DFT results

According to r²SCAN+rVV10, C8H6N2O3 in P2_1/c has an atomic volume of 9.1 Å³/atom.